Calculated properties

CoMnAsO6 (#15) by r2SCAN+U => Co-projected ⟨ωph⟩ 216 cm⁻¹, Mn-projected ⟨ωph⟩ 357 cm⁻¹, As-projected ⟨ωph⟩ 298 cm⁻¹, O-projected ⟨ωph⟩ 499 cm⁻¹
Mg7FeSi4O16 (#2) by r2SCAN+U => Mg-projected ⟨ωph⟩ 321 cm⁻¹, Fe-projected ⟨ωph⟩ 214 cm⁻¹, Si-projected ⟨ωph⟩ 593 cm⁻¹, O-projected ⟨ωph⟩ 503 cm⁻¹
Mn4P6ON12 (I-43m) by r2SCAN => Mn-projected ⟨ωph⟩ 184 cm⁻¹, P-projected ⟨ωph⟩ 587 cm⁻¹, O-projected ⟨ωph⟩ 375 cm⁻¹, N-projected ⟨ωph⟩ 665 cm⁻¹
Mg2Si2As3P (C2) by r2SCAN => Mg-projected ⟨ωph⟩ 242 cm⁻¹, Si-projected ⟨ωph⟩ 341 cm⁻¹, As-projected ⟨ωph⟩ 169 cm⁻¹, P-projected ⟨ωph⟩ 288 cm⁻¹